According to r2SCAN, with independent particles, KHg$_{12}$ (Im$\bar{3}$) has a film's extinction coefficient k at 248 nm of 1.97 and a film's refractive index n at 248 nm of 0.77. According to r2SCAN with the gap of HSE06, with independent particles, Mn$_3$TeO$_6$ (R$\bar{3}$) has a film's extinction coefficient k at 248 nm of 0.19 and a film's refractive index n at 248 nm of 2.20.